Simulation summary

a learned potential, harmonic, on a structure that the potential relaxed and DFT didn't predicts that Ag$_{4}$SrAs$_{2}$ [#166] has a minimum optical mode frequency at Γ from a machine-learning force field (MLFF, imaginary modes negative) of 55 1/cm, a MLIP highest zone-center phonon frequency without the non-analytical correction of 162 1/cm, a lowest cell-doubling zone-boundary phonon frequency (MLIP, imaginary modes shown as negative) of -25 1/cm, a largest imaginary phonon frequency from a machine-learning potential (given as negative, 0 if none) of -25 1/cm and a highest phonon frequency from a machine-learned interatomic potential of 190 1/cm. PET-OMAD, harmonic (on a structure that the potential relaxed and DFT didn't) gives Sn$_{2}$ZnBeSb$_{4}$ [#121] a minimum optical mode frequency at Γ from a machine-learning force field (MLFF, imaginary modes negative) of 46 1/cm, a MLIP highest zone-center phonon frequency without the non-analytical correction of 460 1/cm, a lowest cell-doubling zone-boundary phonon frequency (MLIP, imaginary modes shown as negative) of 33 1/cm, a largest imaginary phonon frequency from a machine-learning potential (given as negative, 0 if none) of 0 1/cm, a highest phonon frequency from a machine-learned interatomic potential of 466 1/cm and a MLIP-predicted mean phonon wavenumber of 159 1/cm. a learned potential, harmonic, on a structure that the potential relaxed and DFT didn't gives BePtCa [#198] (at: X) a minimum optical mode frequency at Γ from a machine-learning force field (MLFF, imaginary modes negative) of 11 1/cm, a MLIP highest zone-center phonon frequency without the non-analytical correction of 539 1/cm, a lowest cell-doubling zone-boundary phonon frequency (MLIP, imaginary modes shown as negative) of -35 1/cm, a largest imaginary phonon frequency from a machine-learning potential (given as negative, 0 if none) of -35 1/cm, a highest phonon frequency from a machine-learned interatomic potential of 542 1/cm and an ω$_{min}$(X) (MLIP, negative if imaginary) of -35 1/cm. a learned potential, harmonic, on a structure that the potential relaxed and DFT didn't gives In$_{2}$NaKSe$_{4}$ [#97] (element: Na) a minimum optical mode frequency at Γ from a machine-learning force field (MLFF, imaginary modes negative) of 41 1/cm, a MLIP highest zone-center phonon frequency without the non-analytical correction of 244 1/cm, a lowest cell-doubling zone-boundary phonon frequency (MLIP, imaginary modes shown as negative) of 26 1/cm, a largest imaginary phonon frequency from a machine-learning potential (given as negative, 0 if none) of 0 1/cm, a highest phonon frequency from a machine-learned interatomic potential of 246 1/cm and a MLIP-predicted mean phonon wavenumber of 124 1/cm. PET-MAD, harmonic (on a structure that the potential relaxed and DFT didn't) gives Mg$_{2}$BaAs$_{2}$ [#139] (element: Ba) a minimum optical mode frequency at Γ from a machine-learning force field (MLFF, imaginary modes negative) of 50 1/cm, a MLIP highest zone-center phonon frequency without the non-analytical correction of 311 1/cm, a lowest cell-doubling zone-boundary phonon frequency (MLIP, imaginary modes shown as negative) of 31 1/cm, a largest imaginary phonon frequency from a machine-learning potential (given as negative, 0 if none) of 0 1/cm, a highest phonon frequency from a machine-learned interatomic potential of 361 1/cm and a MLIP-predicted mean phonon wavenumber of 167 1/cm. a learned potential, harmonic, on a structure that the potential relaxed and DFT didn't predicts that Ba$_{4}$KB$_{3}$N$_{6}$ [#229] has a minimum optical mode frequency at Γ from a machine-learning force field (MLFF, imaginary modes negative) of 40 1/cm, a MLIP highest zone-center phonon frequency without the non-analytical correction of 1655 1/cm, a lowest cell-doubling zone-boundary phonon frequency (MLIP, imaginary modes shown as negative) of -16 1/cm, a largest imaginary phonon frequency from a machine-learning potential (given as negative, 0 if none) of -16 1/cm and a highest phonon frequency from a machine-learned interatomic potential of 1715 1/cm. a learned potential, harmonic, on a structure that the potential relaxed and DFT didn't gives MgSb2Se4 [C2/m] a minimum optical mode frequency at Γ from a machine-learning force field (MLFF, imaginary modes negative) of 12 1/cm, a MLIP highest zone-center phonon frequency without the non-analytical correction of 282 1/cm, a lowest cell-doubling zone-boundary phonon frequency (MLIP, imaginary modes shown as negative) of 8 1/cm, a largest imaginary phonon frequency from a machine-learning potential (given as negative, 0 if none) of 0 1/cm, a highest phonon frequency from a machine-learned interatomic potential of 297 1/cm and a MLIP-predicted mean phonon wavenumber of 137 1/cm. PET-OMAD, harmonic (on a structure that the potential relaxed and DFT didn't) predicts that InRbP$_{2}$S$_{6}$ [#149] (element: Rb) has a minimum optical mode frequency at Γ from a machine-learning force field (MLFF, imaginary modes negative) of 47 1/cm, a MLIP highest zone-center phonon frequency without the non-analytical correction of 555 1/cm, a lowest cell-doubling zone-boundary phonon frequency (MLIP, imaginary modes shown as negative) of 21 1/cm, a largest imaginary phonon frequency from a machine-learning potential (given as negative, 0 if none) of 0 1/cm, a highest phonon frequency from a machine-learned interatomic potential of 589 1/cm and a MLIP-predicted mean phonon wavenumber of 230 1/cm. a learned potential, harmonic, on a structure that the potential relaxed and DFT didn't predicts that Pt$_{3}$IrSr$_{4}$ [#194] has a minimum optical mode frequency at Γ from a machine-learning force field (MLFF, imaginary modes negative) of 38 1/cm, a MLIP highest zone-center phonon frequency without the non-analytical correction of 199 1/cm, a lowest cell-doubling zone-boundary phonon frequency (MLIP, imaginary modes shown as negative) of 29 1/cm, a largest imaginary phonon frequency from a machine-learning potential (given as negative, 0 if none) of 0 1/cm, a highest phonon frequency from a machine-learned interatomic potential of 199 1/cm and a MLIP-predicted mean phonon wavenumber of 103 1/cm. a learned potential, harmonic, on a structure that the potential relaxed and DFT didn't gives Rh$_{6}$ZrSiB$_{3}$ [#187] a minimum optical mode frequency at Γ from a machine-learning force field (MLFF, imaginary modes negative) of 42 1/cm, a MLIP highest zone-center phonon frequency without the non-analytical correction of 454 1/cm, a lowest cell-doubling zone-boundary phonon frequency (MLIP, imaginary modes shown as negative) of -41 1/cm, a largest imaginary phonon frequency from a machine-learning potential (given as negative, 0 if none) of -41 1/cm and a highest phonon frequency from a machine-learned interatomic potential of 475 1/cm. PET-MAD, harmonic (on a structure that the potential relaxed and DFT didn't) predicts that SrHgS2 [Pnnm] (element: Sr) has a minimum optical mode frequency at Γ from a machine-learning force field (MLFF, imaginary modes negative) of 26 1/cm, a MLIP highest zone-center phonon frequency without the non-analytical correction of 351 1/cm, a lowest cell-doubling zone-boundary phonon frequency (MLIP, imaginary modes shown as negative) of 21 1/cm, a largest imaginary phonon frequency from a machine-learning potential (given as negative, 0 if none) of 0 1/cm, a highest phonon frequency from a machine-learned interatomic potential of 372 1/cm and a MLIP-predicted mean phonon wavenumber of 155 1/cm.